Simulation summary

Within r2SCAN, La4ZnAl3 [R-3m] is found to have an interband contribution to ε_2 at 3 eV of 9.5 and an interband contribution to ε_2 at 5 eV of 4.7.